Ti2VO6 (Pmn2_1), double counting: following, bands: r2scan, kelvin: 600, wavelength: 633 by r2SCAN+DMFT at 600 K with no U on the anions -> reflectance at 633 nm by DMFT 22 %, absorption coefficient at 633 nm by DMFT 3.2 per μm, photon energy at which an insulator's absorption reaches 5 per μm by DMFT 2.7 eV, solar absorptance of an insulator's 200 nm film by DMFT 47 %